First-principles data

[r²SCAN+rVV10] Ti2WO7 [P1]: enthalpy of formation = -2.92 eV per atom
[r2SCAN] Ag1 Ba1 Ga1 [No. 198]: imaginary part of the interband dielectric function at 0.5 eV = 58, imaginary part of the interband dielectric function at 0.75 eV = 37, imaginary part of the interband dielectric function at 1 eV = 28, imaginary part of the interband dielectric function at 1.25 eV = 25, imaginary part of the interband dielectric function at 1.5 eV = 25, imaginary part of the interband dielectric function at 2 eV = 21
[HSEsol+SOC] Cs2GeF2Cl4 [I4/mmm], (100) surface, 14.0 Å film: surface EA = 3.02 eV
[r²SCAN+U] Fe2 Mg1 O8 P2 [No. 1]: electron DOS effective mass = 12 m_e, conduction band effective density of states N_c at room temperature = 1.1e+21 cm^-3, E(next same-spin CB) − E(lowest CB) = 0.40 eV, density-of-states mass m_d* for holes = 36 m_e, VB effective density of states at room temperature = 5.5e+21 cm^-3, energy separation to the next valence band of the same spin = 0.56 eV
[r²SCAN+rVV10] Ba8 Pd2 Pt3 [No. 12], point defect V_Pt^0 (site 1 of 2), 26-atom cell, chemical potentials of the pure elements: E_f = 1.21 eV
[r²SCAN+rVV10 with HSE06 band edges] Cd1 Hg1 Mg2 Se4 [No. 121], point defect In_Cd: transition level ε(1+/0) measured from the VBM = 1.96 eV, donor ionization energy (1+/0) = 0.02 eV
[MACE-MPA-0 (machine-learned potential)] TiWP2 [P-3m1]: enthalpy of formation = -0.79 eV per atom
[r2SCAN] Ge1 O7 Y3 [No. 20]: principal component of the electric field gradient at the germanium site = 4.34 ×10²¹ V/m², germanium electric field gradient (EFG) asymmetry parameter = 0.84, Ge quadrupolar coupling constant C_Q (absolute value) = 20.6 MHz, position of the highest-frequency peak in the germanium NQR spectrum = 3.22 MHz
[r2SCAN] Ag2 Y1 Zn5 [No. 71]: L* value = 85, a* = -1, color parameter b* = 10, chroma (C*_ab) = 10
[r2SCAN] CaNi4AsP2 [P4/mmm], neutral As-on-P antisite, 32-atom cell, from the pure elements: E_f = 0.57 eV
[r²SCAN+rVV10] CdGa2SnAs4 [I-42m], (103) surface: surface formation energy = 0.76 J/m^2
[PET-OMat-S (machine-learned potential)] Na2La4Ta2S11O [P1], at 3 GPa: cell volume per atom = 21.7 Å^3/atom
[PBEsol] Cu3Sn [I4/mmm]: enthalpy of formation = 0.02 eV per atom [observed: Cu3Sn (orthorhombic Cu3Ti type, Pmmn): formation enthalpy = -32.8 kJ/mol]
[PET-OMat-S (machine-learned potential)] Au2 In1 Y3 [No. 123], biaxially strained by -2% in the (100) plane: strain energy = 5.947 meV/atom, direction-averaged in-plane stress σ_ip (positive for tension) = -1.952 GPa
[r²SCAN+rVV10] Ge2 Na3 Te6 U1 [No. 12]: calculated direct band gap = 0.68 eV, calculated E_gap with SO coupling = 0.58 eV
[r2SCAN] Hf2PbC [P63/mmc]: Fermi-level DOS projected onto Hf 5d orbitals (per eV per Hf atom) = 0.49, Fermi-level DOS projected onto Pb 6s orbitals (per eV per Pb atom) = 0.046, Fermi-level DOS projected onto Pb 6p orbitals (per eV per Pb atom) = 0.29, Fermi-level DOS projected onto C 2p orbitals (per eV per C atom) = 0.061
[r²SCAN+rVV10] cubic TiN(100)/hexagonal ScTe(10-11) junction: work of separation per unit area = 1.34 J/m^2, d_min (film–substrate) = 2.18 Å, work function difference (TiN minus ScTe) = -0.856 eV
[r²SCAN with HSE06 band edges] interface between crystalline IrW and a-Al2O3, with 4.5 interfacial O atoms per nm² (remark: a learned potential made the glass; doubtful): p-type SBH = 3.409 eV
[r²SCAN+rVV10 with HSE06 band edges] Ag2 Se1 Sn1 Te2 [No. 36], point defect Sn_Ag, optimal growth conditions for forming the defect (remark: further charges may be stable): defect formation energy with E_F halfway between the VBM and CBM = 0.84 eV
[r²SCAN+rVV10 with HSE06 band edges] cubic RbF(100) grown on hexagonal SrP(10-10): band offset VBM(RbF) − VBM(SrP) = -6.59 eV, band offset CBM(RbF) − CBM(SrP) = 0.0119 eV
[r²SCAN+rVV10 and r²SCAN] S2 Sb2 Te1 [No. 160]: electron Fröhlich coupling constant = 0.885, polaron binding energy E_pol (electron) = 19 meV, polaron mass for electrons = 0.59 m_e, Fröhlich coupling constant α for holes = 0.623, binding energy of the hole polaron = 14 meV, hole effective mass including the polaron correction = 0.35 m_e
[r2SCAN] La4ZnGe3 [Pmm2]: n(Ge 4s) per atom summed over filled states = 1.4, E_F-referenced center of mass of the occupied Ge 4s partial DOS = -8.29 eV, n(Ge 4p) per atom summed over filled states = 2.9, E_F-referenced center of mass of the occupied Ge 4p partial DOS = -2.22 eV
[r2SCAN] Au1 Ca2 Ga1 [No. 38]: hyperbolic window width = 0.00 eV, ⟨ε_2^inter⟩ (800–2500 nm) = 25
[r2SCAN] Mn5SiB2 [I4/mcm]: ρ = 6.64 g cm⁻³, decomposition energy ΔE_d (compound minus competing phases) = 28 meV/atom, cohesive energy of the solid = 4.50 eV per atom, DOS at E_F = 0.52 per eV per atom